Computed values

MoCu₅O₄ (#2) by DFT (r2SCAN) => unit cell volume 900.8 Å³, number of atoms in the cell 80, volume per atom 11.26 Å³
CrB-type ScSi (Cmcm) by revPBE+D3 => cell volume V 137.2 Å³, number of atoms in the cell 8
IrHf₂Si₂ (#127) by DFT (PBEsol) => unit cell volume (Z = 2) 159.3 Å³
Zr₄N (#221) by DFT (r2SCAN) => cell volume V 95.03 Å³, number of formula units Z 1, volume per atom 19.01 Å³
BiSb₃Se₃Te₃ (#160) by PBE+D3(BJ) => volume of the conventional unit cell (hexagonal axes) 876.1 Å³, number of formula units Z 3, volume per atom 29.20 Å³
CrPb₃₁Se₃₂ (#42) by r²SCAN+rVV10 => unit cell volume (256 atoms) 7340 Å³
Ta₂C (#162) by DFT (r2SCAN) => cell volume V (9 atoms) 124.1 Å³
CuHgSI (Pna21) by PET-OMat-S (machine-learned potential) => conventional cell volume (Z = 4) 435.2 Å³
ordered Mg₂Sn₀.₇₅Si₀.₂₅ (#221) by DFT (r2SCAN) => cell volume 294.8 Å³, number of atoms in the cell 12
Ge₃Hf₃N₈ (#6) by optB88-vdW => volume of the unit cell 207.8 Å³, number of formula units Z 1
Cu₂LaMgSb₂ (#164) by PET-OMat-S (machine-learned potential) => unit cell volume (Z = 1) 129.8 Å³
Zr₃₂N₄₃ (#12) by DFT (r2SCAN) => unit cell volume (Z = 2) 2058 Å³, volume per atom 13.72 Å³
Cd₃S₂Se (#44) by vdW-DF3-opt1 => conventional cell volume (Z = 2) 310.8 Å³
Pb₃HgS₃Se (#47) by PET-MAD-S 1.6 (machine-learned potential) => volume of the conventional unit cell (Z = 1) 209.4 Å³
Fe₃MnB₄ (#25) by DFT (PBEsol) => unit cell volume (Z = 1) 62.50 Å³
Sc₅S₆ (#12) by r²SCAN+rVV10 => cell volume V 414.3 Å³, number of formula units Z 2